Ga3AlAs4 [Cm] by DFT (LDA) → conventional cell volume 357.3 Å³, number of formula units Z 2
CeAmV2O8 [I-4m2] by r2SCAN+U → conventional cell volume (Z = 2) 348.7 Å³, volume per atom 14.53 Å³
La7Pt3 [P6_3mc] by DFT (PBE) → conventional cell volume (20 atoms) 616.9 Å³
NbRh [Pmma] by hybrid DFT (HSE06) → conventional cell volume (12 atoms) 185.0 Å³, volume per atom 15.42 Å³